Simulation summary

Within r²SCAN+rVV10, IrO₃F in P1̄ is found to have a cell volume (80 atoms) of 1002 Å³.
Within PET-MAD-S 1.6 (machine-learned potential), Zr3Si3N8 in R-3m is found to have a volume of the conventional unit cell (hexagonal axes) of 464.5 Å³ and a number of atoms in the cell of 42.
CaAl2Cl8 in I41/acd was studied in r²SCAN+rVV10, where its conventional cell volume equals 2472 Å³ and its number of formula units Z equals 8.
Within r²SCAN+rVV10, CaAs₂ in I4/mmm is found to have a unit cell volume of 143.4 Å³, a number of formula units Z of 2 and a volume per atom of 23.90 Å³.